Calculated properties

TiSi (space group F-43m, #216) | LDA | cell volume V 182.0 Å³ | number of formula units Z 4
Ti3Ru (space group Immm, #71) | PBEsol | cell volume V 121.7 Å³ | number of formula units Z 2
ordered ZnSe0.5S0.5 (space group P63mc, #186) | PBEsol | cell volume V (8 atoms) 166.4 Å³
CsBaBiUO7 (space group Imma, #74) | HSE06 | cell volume V 758.1 Å³ | number of formula units Z 4 | volume per atom 17.23 Å³
SrCaHf2O6 (space group P4/mmm, #123) | PBEsol | cell volume V 135.7 Å³ | number of formula units Z 1 | volume per atom 13.57 Å³
AgCuAl3 (space group P3m1, #156) | EAM (force field) | cell volume V (5 atoms) 85.84 Å³
NbN (space group P63mc, #186) | PBEsol | cell volume V (Z = 2) 51.52 Å³
InSn (space group P4/mmm, #123) | r2SCAN | cell volume V (2 atoms) 54.23 Å³